Computed values

ZnAg3 [P4/mmm]
functional: r2SCAN
remark: metallic, and in good metals electrons carry most of the heat
B/G: 3.83
vl: 3.80 km s⁻¹
transverse elastic wave velocity vt: 1.67 km s⁻¹
average sound velocity: 1.89 km s⁻¹
θD: 221 K
amorphous limit of the lattice thermal conductivity: 0.62 W/(m K)

Al2Co4TiSc [P4/mmm]
functional: r2SCAN
remark: metallic, and in good metals electrons carry most of the heat
B/G: 1.35
vl: 6.85 km s⁻¹
transverse elastic wave velocity vt: 4.18 km s⁻¹
average sound velocity: 4.62 km s⁻¹
θD: 588 K
amorphous limit of the lattice thermal conductivity: 1.5 W/(m K)

Rh3CoSc4 [P4/mmm]
functional: r2SCAN
remark: metallic, and in good metals electrons carry most of the heat
B/G: 2.15
vl: 5.60 km s⁻¹
transverse elastic wave velocity vt: 3.00 km s⁻¹
average sound velocity: 3.35 km s⁻¹
θD: 394 K
amorphous limit of the lattice thermal conductivity: 1.0 W/(m K)

Sr2Sb [I4/mmm]
functional: r2SCAN+rVV10
remark: metallic, and in good metals electrons carry most of the heat
B/G: 1.35
vl: 3.73 km s⁻¹
transverse elastic wave velocity vt: 2.28 km s⁻¹
average sound velocity: 2.51 km s⁻¹
θD: 224 K
amorphous limit of the lattice thermal conductivity: 0.41 W/(m K)

TaTi5C3 [C2/m]
functional: r2SCAN
remark: metallic, and in good metals electrons carry most of the heat
B/G: 1.68
vl: 7.65 km s⁻¹
transverse elastic wave velocity vt: 4.41 km s⁻¹
average sound velocity: 4.89 km s⁻¹
θD: 615 K
amorphous limit of the lattice thermal conductivity: 1.6 W/(m K)

Zr4HfSc [Immm]
functional: r2SCAN
remark: metallic, and in good metals electrons carry most of the heat
B/G: 1.55
vl: 4.96 km s⁻¹
transverse elastic wave velocity vt: 2.92 km s⁻¹
average sound velocity: 3.24 km s⁻¹
θD: 340 K
amorphous limit of the lattice thermal conductivity: 0.75 W/(m K)

Pd6Mn2B [P4/mmm]
functional: r2SCAN
remark: metallic, and in good metals electrons carry most of the heat
B/G: 2.64
vl: 4.97 km s⁻¹
transverse elastic wave velocity vt: 2.49 km s⁻¹
average sound velocity: 2.80 km s⁻¹
θD: 342 K
amorphous limit of the lattice thermal conductivity: 0.93 W/(m K)

In2Mg2Ca2Ba [R-3m]
functional: r2SCAN
remark: metallic, and in good metals electrons carry most of the heat
B/G: 1.28
vl: 4.03 km s⁻¹
transverse elastic wave velocity vt: 2.49 km s⁻¹
average sound velocity: 2.75 km s⁻¹
θD: 255 K
amorphous limit of the lattice thermal conductivity: 0.49 W/(m K)

Fe8TiY3 [R3m]
functional: r2SCAN
remark: metallic, and in good metals electrons carry most of the heat
B/G: 1.97
vl: 5.30 km s⁻¹
transverse elastic wave velocity vt: 2.92 km s⁻¹
average sound velocity: 3.25 km s⁻¹
θD: 386 K
amorphous limit of the lattice thermal conductivity: 0.98 W/(m K)

Al13Cr4Ge4 [F-43m]
functional: r2SCAN
remark: metallic, and in good metals electrons carry most of the heat
B/G: 1.49
vl: 6.83 km s⁻¹
transverse elastic wave velocity vt: 4.07 km s⁻¹
average sound velocity: 4.50 km s⁻¹
θD: 535 K
amorphous limit of the lattice thermal conductivity: 1.3 W/(m K)

KBCl4 (potassium tetrachloroborate) [P21/m]
functional: r2SCAN+rVV10
B/G: 2.58
vl: 3.09 km s⁻¹
transverse elastic wave velocity vt: 1.56 km s⁻¹
average sound velocity: 1.75 km s⁻¹
θD: 175 K
amorphous limit of the lattice thermal conductivity: 0.39 W/(m K)

CoMgLa2Ba [P4/mmm]
functional: r2SCAN
remark: metallic, and in good metals electrons carry most of the heat
B/G: 1.79
vl: 3.35 km s⁻¹
transverse elastic wave velocity vt: 1.90 km s⁻¹
average sound velocity: 2.11 km s⁻¹
θD: 198 K
amorphous limit of the lattice thermal conductivity: 0.39 W/(m K)

Sr3GeO5 [I4/mcm]
functional: r2SCAN
B/G: 1.66
vl: 5.53 km s⁻¹
transverse elastic wave velocity vt: 3.20 km s⁻¹
average sound velocity: 3.55 km s⁻¹
θD: 431 K
amorphous limit of the lattice thermal conductivity: 1.1 W/(m K)

K2RuO5H2 [P212121]
functional: r2SCAN
B/G: 2.23
vl: 3.98 km s⁻¹
transverse elastic wave velocity vt: 2.11 km s⁻¹
average sound velocity: 2.36 km s⁻¹
θD: 291 K
amorphous limit of the lattice thermal conductivity: 0.79 W/(m K)

PtSn2Bi2Se2 [C2/m]
functional: r2SCAN+rVV10
remark: metallic, and in good metals electrons carry most of the heat
B/G: 2.41
vl: 2.48 km s⁻¹
transverse elastic wave velocity vt: 1.28 km s⁻¹
average sound velocity: 1.44 km s⁻¹
θD: 143 K
amorphous limit of the lattice thermal conductivity: 0.31 W/(m K)

Zn2Ag2Sc [Cm]
functional: r2SCAN
remark: metallic, and in good metals electrons carry most of the heat
B/G: 3.27
vl: 4.18 km s⁻¹
transverse elastic wave velocity vt: 1.95 km s⁻¹
average sound velocity: 2.20 km s⁻¹
θD: 256 K
amorphous limit of the lattice thermal conductivity: 0.69 W/(m K)

Al7Au3Sm [R-3c]
functional: r2SCAN
remark: metallic, and in good metals electrons carry most of the heat
B/G: 1.57
vl: 5.16 km s⁻¹
transverse elastic wave velocity vt: 3.03 km s⁻¹
average sound velocity: 3.36 km s⁻¹
θD: 381 K
amorphous limit of the lattice thermal conductivity: 0.91 W/(m K)

CrSn2V3P6O24 [P1]
functional: r2SCAN+U
B/G: 1.19
vl: 5.61 km s⁻¹
transverse elastic wave velocity vt: 3.53 km s⁻¹
average sound velocity: 3.89 km s⁻¹
θD: 496 K
amorphous limit of the lattice thermal conductivity: 1.3 W/(m K)

C8H8Cl2CoN2S2 [C2/c]
functional: r2SCAN+rVV10
B/G: 2.05
vl: 4.01 km s⁻¹
transverse elastic wave velocity vt: 2.18 km s⁻¹
average sound velocity: 2.43 km s⁻¹
θD: 314 K
amorphous limit of the lattice thermal conductivity: 0.87 W/(m K)

V3SnO8 [Cm]
functional: r2SCAN+U
B/G: 2.79
vl: 7.31 km s⁻¹
transverse elastic wave velocity vt: 3.60 km s⁻¹
average sound velocity: 4.04 km s⁻¹
θD: 523 K
amorphous limit of the lattice thermal conductivity: 1.5 W/(m K)

Pd4MgSc3 [I4/mmm]
functional: r2SCAN
remark: metallic, and in good metals electrons carry most of the heat
B/G: 2.92
vl: 4.89 km s⁻¹
transverse elastic wave velocity vt: 2.37 km s⁻¹
average sound velocity: 2.67 km s⁻¹
θD: 307 K
amorphous limit of the lattice thermal conductivity: 0.80 W/(m K)

Na2Co2(C2O4)3·2H2O [P21/c]
functional: r2SCAN+U+rVV10
B/G: 2.38
vl: 4.62 km s⁻¹
transverse elastic wave velocity vt: 2.40 km s⁻¹
average sound velocity: 2.68 km s⁻¹
θD: 360 K
amorphous limit of the lattice thermal conductivity: 1.1 W/(m K)

Mn2N (dimanganese nitride) [C2/m]
functional: r2SCAN
remark: metallic, and in good metals electrons carry most of the heat
B/G: 1.08
vl: 6.20 km s⁻¹
transverse elastic wave velocity vt: 3.99 km s⁻¹
average sound velocity: 4.38 km s⁻¹
θD: 585 K
amorphous limit of the lattice thermal conductivity: 1.6 W/(m K)

Sr3Fe2Cu2As4 [P2/c]
functional: r2SCAN
remark: metallic, and in good metals electrons carry most of the heat
B/G: 1.59
vl: 4.65 km s⁻¹
transverse elastic wave velocity vt: 2.72 km s⁻¹
average sound velocity: 3.02 km s⁻¹
θD: 321 K
amorphous limit of the lattice thermal conductivity: 0.72 W/(m K)